Calculated properties

triclinic Ag2PdSnF8 (space group P-1, #2) by r²SCAN + SOC (remark: The undoped crystal's own electrons and holes change the coefficient by 10 μV/K or more up to 10¹⁸ per cm³ at 900 K, and the second set's often at heavier doping and lower temperature too. Those values hang on the gap, and on giving electrons and holes the same relaxation time. r2SCAN usually makes a gap too narrow. HSE06 gives these bands a gap of 2.94 eV; The holes are so heavy that they may hop rather than move in bands, which the calculation assumes) -> intrinsic thermopower at 600 K with a scattering rate proportional to the density of states -107 μV K⁻¹, intrinsic thermopower at 900 K with a scattering rate proportional to the density of states 45 μV K⁻¹
rhombohedral SiP (space group R-3m, #166) by HSE06 + SOC -> intrinsic thermopower at 600 K with a scattering rate proportional to the density of states 578 μV K⁻¹, intrinsic thermopower at 900 K with a scattering rate proportional to the density of states 427 μV K⁻¹
RhTaO4 (space group I41md) by r²SCAN + SOC (remark: The undoped crystal's own electrons and holes change the coefficient by 10 μV/K or more up to 10¹⁸ per cm³ at 900 K, and the second set's often at heavier doping and lower temperature too. Those values hang on the gap, and on giving electrons and holes the same relaxation time. r2SCAN usually makes a gap too narrow. HSE06 gives these bands a gap of 2.72 eV) -> intrinsic thermopower at 600 K with a scattering rate proportional to the density of states 470 μV K⁻¹, intrinsic thermopower at 900 K with a scattering rate proportional to the density of states 318 μV K⁻¹